First-principles data

Within a learned potential, Ge₂₇Se₇₃ glass (at.%) is found to have a ρ of 3.868 g/cc, a number density of 30.149 atoms/nm³ and an average coordination number Z of 2.543.